Computed values

| formula | symmetry | experiment | theory | result |
|---|---|---|---|---|
| WMoIrCu | Pmm2 | - | rVV10 | density of states N(E) averaged over approximately EF ± 0.2 eV 0.706 states/eV per atom; avg. Fermi velocity vF 3.924 10⁵ m/s |
| 1T-HfSe2 | - | density = 7.46 g/cm³ | r²SCAN+D4 | crystal density 7.24 g/cm^3; formation energy with respect to competing phases -222 meV atom⁻¹ |